Calculated properties

When RuSb2O6 [#136] is calculated with r²SCAN, the volume of the conventional unit cell (18 atoms) is 209.7 Å³.

We ran PET-MAD (a learned potential that was trained on r2SCAN), at its own relaxed structure and not DFT's on L21 Pd2ZrSn and found that its cell volume (Z = 4) is 285.6 Å³.

We ran r²SCAN on Os2Al3Ga [#5] and found that its unit cell volume is 166.4 Å³, its number of formula units Z is 2 and its volume per atom is 13.87 Å³.

We ran r2SCAN+D4 on BiSb3Te3 [#166] and found that its unit-cell volume (hexagonal axes, Z = 6) is 1395 Å³.

When ordered W0.25Mo0.75 [#123] is calculated with GGA-PBEsol, the cell volume V is 61.67 Å³ and the number of atoms in the cell is 4.

When CoNiSi4 [#141] is calculated with MACE-MPA-0 (machine-learned potential), the volume of the conventional unit cell is 315.4 Å³ and the number of atoms in the cell is 24.

When AuIn6Bi2 [P2/m] is calculated with GGA-PBEsol, the unit cell volume is 254.6 Å³ and the number of atoms in the cell is 9.

We ran rev-vdW-DF2 on WC [#160] and found that its volume of the conventional unit cell (hexagonal axes, 12 atoms) is 125.6 Å³ and its volume per atom is 10.47 Å³.